Task: estimate the HSEsol result for arcanite (K2SO4).
Answer: C33 55.7 GPa, C44 9.5 GPa and C66 19.3 GPa